Computed values

[r2SCAN+SOC] AgRb2F3 in Immm: conduction-band effective mass = 0.55 mₑ